Simulation summary

VRhIr4 [Cmmm] | DFT-r2SCAN | elastic constant C44 254 GPa | elastic constant C55 262 GPa | elastic constant C66 253 GPa